Simulation summary

TaLaN3 [Cm, monoclinic] / DFT-r2SCAN / vibrational Helmholtz free energy at 50 K 67 meV atom⁻¹ / vibrational Helmholtz free energy at 100 K 65 meV atom⁻¹ / vibrational Helmholtz free energy at 200 K 55 meV atom⁻¹ / vibrational Helmholtz free energy at 298 K 37 meV atom⁻¹ / vibrational Helmholtz free energy at 600 K -53 meV atom⁻¹ / vibrational Helmholtz free energy at 1000 K -228 meV atom⁻¹
AlRh2Ti [I4/mmm, tetragonal] / DFT-PBEsol / elastic modulus C13 173.8 GPa / elastic modulus C33 296.4 GPa / elastic modulus C44 110.0 GPa / Poisson's ratio νH in the Hill approximation 0.303 / vL (polycrystal) 6.420 km s⁻¹ / vt (polycrystal) 3.415 km s⁻¹
ordered Hf0.5Zr2.5In2 [P4/mmm, tetragonal] / DFT-r2SCAN / mean net atomic charge of Hf from Bader analysis 0.12 e / mean net atomic charge of Zr from Bader analysis 0.68 e / mean net atomic charge of In from Bader analysis -0.89 e
Co8Cu [I4/mmm] / DFT-r2SCAN / C11 379 GPa / C12 62.3 GPa / C13 170 GPa / C33 280 GPa / C44 144 GPa / C66 37.4 GPa
PtHfGe [Pnma, orthorhombic] / DFT-r2SCAN / atomic volume 16.8 Å³/atom
Ag2MgCa6 [Immm, orthorhombic] / DFT-r2SCAN / atomic volume 32.9 Å³/atom
VLa2CdO6 [R-3, rhombohedral] / DFT-r2SCAN / lowest optical phonon frequency at Γ (imaginary shown as negative) -136.6 1/cm
Ba8Nb7O24 [P-3m1] / DFT-r2SCAN / magnetic moment 0.00 Bohr magnetons per atom
TlNa6Br8 [Fm-3m, cubic] / r2SCAN+rVV10 / main component Vzz of the EFG tensor at Na 0.07 ×10²¹ V/m² / EFG asymmetry (Na) 0.54 / magnitude of the Na quadrupole coupling constant 0.178 MHz / highest nuclear quadrupole resonance frequency of sodium 0.093 MHz / main component Vzz of the EFG tensor at Tl 0.15 ×10²¹ V/m² / EFG asymmetry (Tl) 0.00
Li4ZnN6H12 [C2221, orthorhombic] / DFT-r2SCAN / electron Fröhlich coupling constant 1.74 / stabilisation energy of the electron polaron 122 meV / electron-polaron mass m_pol 0.71 m_e / hole Fröhlich coupling constant 3.90 / Eb (hole polaron) 279 meV / average ħω_LO 69 meV
Pt2RuSc3 [P-3m1, trigonal] / DFT-r2SCAN / L* 69 / redness (a*) 9 / b* 4 / CIELAB chroma C* 10
Mg4Y [I4/m, tetragonal] / DFT-r2SCAN / ρλ product along the least favorable axis 19.0 ×10⁻¹⁶ Ω m²
VZn2Ga [P4/mmm] / BLYP / lowest optical phonon frequency at Γ (imaginary shown as negative) 136.3 1/cm
Cd2SiAs4 [Pnma, orthorhombic] / DFT-r2SCAN / atomic volume 24.2 Å³/atom
ZnCr2C [P63/mmc, hexagonal] / DFT-r2SCAN / mean Cr spin magnetic moment including the spin polarization it induces 1.57 μB
o-HfO2 [Pca21, orthorhombic], free holes / PBEsol on HSE06 bands + spin-orbit coupling / high-energy cut-off of the phonon spectrum 96 meV
Co3CrSm2Si4 [P-4m2, tetragonal], double counting: fixed, bands: r2scan, kelvin: 600 / r2SCAN+DMFT at 600 K with a fixed double counting (remark: 4f levels left out) / magnetic-ion share of the DMFT DOS at the gap edge where that share is smaller (0 if gapless or if a wide band sets the gap) 0.00 %
SnBeTl2Se4 [I-4, tetragonal] / r2SCAN+rVV10 shifted to the HSE06 gap / calculated absorption onset relative to the band gap 0.52 eV / direct absorption onset at α = 10 μm⁻¹ 2.58 eV / optical absorption coefficient for vertical transitions at a wavelength of 589 nm 0.00 per μm / ideal solar conversion efficiency of a 0.5 micron thick PV cell without phonon-assisted absorption 9.7 %
Zn7Hf6 [R-3m, rhombohedral] / DFT-r2SCAN / density ρ 11.30 g/cm3 / ΔE vs. competing phases -1 meV atom⁻¹ / atomization energy per atom 3.98 eV atom⁻¹ / electronic density of states at the Fermi level N(EF) 0.49 per eV per atom
Y5AgGa4 [P4/mmm] / DFT-r2SCAN / bulk modulus K 70 GPa
chalcopyrite AlAgS2, Al vacancy / r2SCAN with HSE06 band edges / Franck-Condon shift dFC for capture of a hole by a center of charge -2 0.16 eV / full width at half maximum of the emission band at 300 K for hole capture at charge -2 0.22 eV
Si7As5 [P2/m, monoclinic] / DFT-r2SCAN / ΔEf -0.09 eV atom⁻¹
C21H13CdNO4 [P-1, triclinic] / r2SCAN+rVV10 / energy offset between the first and second valence bands 0.00 eV
ZnAu3Mg5 [P63/mcm, hexagonal] / DFT-r2SCAN / mean atoms-in-molecules (AIM) basin volume for Mg 6.1 Å^3 / mean atoms-in-molecules (AIM) basin volume for Au 37.1 Å^3 / mean atoms-in-molecules (AIM) basin volume for Zn 20.0 Å^3
(111) CrRu2Ge surface [Fm-3m, cubic], terminated by half a layer of Ru, with Cr beneath, from the bulk band edges / DFT-HSE06 / CBM depth below vacuum 3.30 eV
Hg3PClI2 [Pm, monoclinic] / PET-MAD-S 1.6 (machine-learned potential) / lowest optical phonon frequency at Γ (imaginary shown as negative) 22.85 1/cm
La2NiPtN [P21/m] / DFT-r2SCAN / shortest Ni–N distance 1.87 Å / shortest La–N distance 2.38 Å / shortest Ni–Pt distance 2.48 Å
film of WC-type ZrTe(10-10) on monoclinic CaGa4O7(110) / r2SCAN+rVV10 / smallest cross-interface atomic separation 2.66 Å / interfacial dipole -0.45 eV
AlCo4Ge3 [R3, rhombohedral] / DFT-r2SCAN / normalized volume derivative of the magnetic moment, (V/M)(dM/dV) 0.74 / K 175 GPa
Ru2La2Ge [C2/c, monoclinic] / DFT-r2SCAN / elastic shear modulus 21.4 GPa / Young's modulus (Y) 59.6 GPa / Poisson's coefficient ν 0.40 / density ρ 8.39 g/cm3 / K 90.3 GPa / universal anisotropy 1.6
NiTi2 [I4/mmm, tetragonal], biaxial ε∥ = -1.2%, (001) plane / DFT-HSE06 / DOS near EF (about ±0.2 eV) 0.525 states/eV per atom / avg. Fermi velocity vF 5.035 10⁵ m/s / strain energy per atom 2.035 meV atom⁻¹ / average in-plane normal stress (+ tensile, − compressive) -1.799 GPa
Al5Ru3 [P4mm, tetragonal] / DFT-PBEsol / lowest optical phonon frequency at Γ (imaginary shown as negative) 62.57 1/cm / ρab (phonon-limited, 300 K) 25.78 micro-ohm cm / ρc (phonon-limited, 300 K) 85.70 micro-ohm cm / electron-phonon interaction constant lambda 0.867 / electronic mean free path ℓ at 300 K 6.356 nm